Within DFT-PBEsol, vacancy-ordered double perovskite cesium hexabromostannate is found to have a unit cell volume of 1262 Å³ and a number of atoms in the cell of 36. Within vdW-DF3-opt2, beta-AuTi₃ is found to have a volume of the unit cell of 129.8 Å³ and a number of formula units Z of 2. Within DFT (LDA), tetragonal Zr-Au-Sn compound ZrAuSn₂ in P4/mmm is found to have a unit-cell volume (4 atoms) of 80.48 Å³. tetragonal Ca₂FeNbO₆ (calcium iron niobium oxide) in P4/mmm was studied in DFT-PBE (remark: doubtful), where its unit-cell volume equals 122.6 Å³, its number of atoms in the cell equals 10 and its volume per atom equals 12.26 Å³. Within HSE03, tetragonal Ba-Ag-In-Pb compound Ba₂Ag₄InPb₃ in P4̄m2 is found to have a conventional cell volume (10 atoms) of 286.1 Å³. tetragonal lithium aluminum selenide in I4̄2d was studied in DFT-PBEsol, where its cell volume (Z = 4) equals 366.2 Å³ and its volume per atom equals 22.89 Å³. Within PET-MAD-S 1.6 (machine-learned potential), In2CuAg in Pm is found to have a conventional cell volume of 76.75 Å³, a number of formula units Z of 1 and a volume per atom of 19.19 Å³. Within rigid-ion Morse (force field), ZrGeO4 in I-4m2 (remark: doubtful: it relaxed to a cell whose proportions differ from the given one's by over 8%) is found to have a volume of the unit cell of 147.8 Å³ and a number of formula units Z of 2.